Computed values

Sn4SbTe2 (R-3m) by r2SCAN, from the Fermi surface -> average plasma frequency ωp 1.52 eV
Y5Ir2Bi (I4/mcm) by r2SCAN, from the Fermi surface -> average plasma frequency ωp 2.21 eV